r²SCAN+U gives BaCo$_2$(PO$_4$)$_2$ (P2$_1$/c) a total magnetic moment of 0.00 μB per formula unit. r²SCAN gives β-manganese pyrovanadate a total magnetic moment of 10.00 μB/formula unit. HSE06 gives CdBr (R-3m) a magnetic moment per formula unit of 0.00 μB. r²SCAN predicts that FeSbSe (P2$_1$/c) has a magnetic moment of 0.00 μB/formula unit. HSE06+D3 predicts that tantalum(V) nitride (Ta$_3$N$_5$) (Cmcm) has a total magnetic moment per formula unit of 0.00 μB. r²SCAN+rVV10 predicts that BiIn$_2$GaS$_6$ (P2$_1$/m) has a magnetic moment of 0.00 μB/formula unit. r²SCAN+rVV10 predicts that antimony(III) oxide (Sb$_2$O$_3$) (C2/m) has a magnetic moment per formula unit of 0.00 μB. rev-vdW-DF2 predicts that Ta3NbSe2 (P4mm) has a magnetic moment of 0.00 μB per formula unit. r²SCAN+rVV10 predicts that Pb$_7$GdTh$_8$Cl$_{48}$ (P-3) (remark: the magnetic order is undecided) has a net magnetic moment of 7.29 μB per formula unit. HSE06 gives K2O (Fd-3m) a magnetic moment of 0.00 μB per formula unit. r²SCAN gives TlCd$_2$O$_2$(BO$_3$) (P2/m) a total magnetic moment per formula unit of 0.00 μB. r²SCAN predicts that RuCo$_3$Si$_4$ (R3) (remark: other calculations of this phase find no net moment) has a total magnetization of 1.47 μB per formula unit. HSE06 gives Ag$_2$InGaTe$_4$ (I-4) a net moment of 0.00 μB/formula unit. r²SCAN+rVV10 predicts that GaHfSe$_3$ (C2/m) has a net moment per formula unit of 0.00 μB. PBE predicts that HfIr3 (P63/mmc) has a total spin moment of 0.00 μB per formula unit. r²SCAN+rVV10 predicts that K$_2$(BF$_4$)F (P2$_1$/c) has a total spin moment of 0.00 μB/formula unit. r²SCAN gives YCu$_3$O$_3$ (P4/nmm) a total magnetization of 0.00 μB per formula unit. r²SCAN gives Heusler Pd$_2$MnSb a magnetic moment of 4.46 μB/formula unit. LDA predicts that Co$_2$Ni$_3$Al$_3$ (Amm2) (remark: another spin order may be lower) has a magnetic moment of 0.94 μB/formula unit. HSE06 gives M-type lutetium tantalate (C2/c) a total magnetic moment of 0.00 μB/formula unit. r²SCAN+rVV10 predicts that RbIrHCl$_6$ (Pm) has a total spin moment of 0.00 μB/formula unit. AM05 predicts that TiTaO$_4$ (P-42$_1$m) (remark: other calculations of this phase find no net moment) has a total magnetic moment of 0.86 μB/formula unit. mBEEF predicts that CeScSi (I4/mmm) (remark: doubtful: the cell isn't fully relaxed) has a net magnetic moment of 2.07 μB/formula unit. r²SCAN+rVV10 gives Rb$_3$CeU$_2$Se$_6$ (C2/m) a magnetic moment of 7.00 μB/formula unit.